DFT results

Within MACE-MPA-0 (machine-learned potential), CoAgCu (P2/m) is found to have a cell volume V of 82.50 Å³, a number of formula units Z of 2 and a volume per atom of 13.75 Å³.

Nb2ZnC (P63/mmc) was studied in DFT (PBEsol), where its cell volume V (8 atoms) equals 113.8 Å³.

Within r²SCAN+U+rVV10, Fe2PoBr8 (C2/m) is found to have a cell volume V of 700.5 Å³, a number of atoms in the cell of 22 and a volume per atom of 31.84 Å³.

Within DFT (r2SCAN), Ta8Ru (I4/mmm) is found to have a cell volume V (18 atoms) of 313.8 Å³ and a volume per atom of 17.43 Å³.